Within r2SCAN, a (211)-oriented cubic SnTa₃ surface in Pm3̄n (terminated by Ta over TaSn) is found to have a surface energy of 2.04 J/m².

Within SCAN, a (100)-oriented orthorhombic HfAg₂BaSe₄ surface in I222 (10.0 Å thick film) (remark: doubtful: it includes the strain energy of another functional's geometry) is found to have a surface energy of 0.41 J/m².

a (110)-oriented tetragonal Al₅Rh₄Nb surface in P4/mmm (6.3 Å thick film) was studied in PET-MAD-S 1.6 (machine-learned potential), where its surface energy equals 2.05 J/m².

The (101) surface of NdSeF in P4/nmm (ending in Se over F) was studied in r2SCAN, where its surface energy equals 0.93 J/m².

a (133)-oriented orthorhombic Bi₅Ba₃ surface in Fdd2 was studied in r2SCAN+rVV10, where its surface energy equals 0.51 J/m².

Within r2SCAN+rVV10, the (010) facet of monoclinic Mg₂C₃ (magnesium sesquicarbide) in C2/m (14.0 Å thick film) (remark: doubtful: it includes the strain energy of another functional's geometry) is found to have a surface energy of 0.95 J/m².

Within r2SCAN, a (011)-oriented triclinic W₂HgSmO₈ surface in P1̄ is found to have a surface energy of 0.63 J/m².

Within HSE06, a (010)-oriented copper molybdate-III surface in P1̄ (4.8 Å thick film) (remark: not the ground state) is found to have a surface energy of 0.19 J/m².

Within SevenNet-l3i5 (machine-learned potential), the (11-20) surface of AuCoS2 in P63/mmc (8.3 Å film) is found to have a surface energy of 0.52 J/m².

The (331) surface of spinel MgRh2O4 in Fd-3m was studied in r2SCAN, where its surface energy equals 2.05 J/m².

Within r2SCAN+U, a (101̄1)-oriented rhombohedral AlCuLa₂O₆ surface in R32 (remark: may be polar) is found to have a surface energy of 1.53 J/m².

Within PBEsol, the (001) surface of CaLa4N4 in I4/m is found to have a surface energy of 0.65 J/m².

The (213̄1) facet of rhombohedral COS (carbonyl sulfide) in R3m was studied in r2SCAN+rVV10, where its surface energy equals 0.10 J/m².

a (100)-oriented tetragonal PtRh₃Mn₄ surface in P4/mmm was studied in r2SCAN, where its surface energy equals 2.19 J/m².

Within MACE-MPA-0 (machine-learned potential), a (101)-oriented tetragonal Co₂SmSi₂ surface in I4/mmm (7.2 Å thick film) is found to have a surface energy of 1.84 J/m².

Within r2SCAN, a (110)-oriented monoclinic Ta₁₂BiGd₃O₃₆ surface in Cm is found to have a surface energy of 1.23 J/m².